According to r²SCAN, a NiNb2Si2(31-1) slab (#12) has an adsorption energy of whole H2 in r2SCAN of -0.70 eV.
At the r²SCAN level, an In2CdSiAs4(102) slab (#121) shows an adsorption energy of whole H2 in r2SCAN of -0.06 eV.